Computed values

Within DFT (r2SCAN), Ca3InO (Pm-3m) (at 2 GPa) is found to have an electrons' mean free path at 300 K of 5.244 nm.